Computed values

With DFT (r2SCAN), we obtain for TaNiSi in C2/m an electron-phonon resistivity at 300 K of 28.4 micro-ohm cm.
Calculations on LaIrAl2 in R-3m with DFT (r2SCAN) yield an unsigned quadrupole coupling constant (QCC) of Al of 10.8 MHz and a highest Al NQR frequency of 3.25 MHz.
Calculations on Sc8IrIn2 in Immm with DFT (r2SCAN) yield a ⟨V_Bader⟩(Sc) of 15.0 Å3, a ⟨V_Bader⟩(Ir) of 42.7 Å3 and a ⟨V_Bader⟩(In) of 42.6 Å3.
Calculations on ordered Sc2Hf0.5Ti0.5Co3 in I4/mmm with SevenNet-0 (machine-learned potential) yield an enthalpy of formation of -0.42 eV atom⁻¹.
With r2SCAN with HSE06 band edges, we obtain for nitrogen at the oxygen position (N_O) in Bi12GeO20 in I23 (site 8c at 0.3 0.3 0.3) (remark: further charges may be stable) a full width at half maximum of the emission band at 300 K for electron capture at charge 0 of 0.58 eV.
Calculations on an orthorhombic CsS(011)/orthorhombic CdP2(110) stack with r2SCAN+rVV10 with HSE06 band edges yield an Ev(film) - Ev(substrate) of -0.382 eV and an Ec(film) - Ec(substrate) of 0.204 eV.
With r2SCAN+U+rVV10 shifted to the HSE06 gap, we obtain for Li2TlMnCl6 in P-1 a calculated energy difference ΔE (absorption onset minus band gap) of 0.17 eV, an absorption threshold for vertical transitions at α = 10 μm⁻¹ of 2.23 eV, an α at 589 nm (direct transitions only) of 4.4 per μm and a photovoltaic efficiency limit of a 0.5 μm film from direct optical transitions of 26.7 %.
Calculations on Zr5CoPb3 in P6_3/mcm with DFT (r2SCAN) yield a plasma energy of 2.75 eV, a Fermi-surface rms average of vF of 2.78 ×10⁵ m/s, a resistivity–mean free path product (ρλ) of 20.2 ×10⁻¹⁶ Ω m², a smallest principal plasma frequency of 1.59 eV, a max. plasma freq. of 4.20 eV and a ρλ product along the best axis of 9.35 ×10⁻¹⁶ Ω m².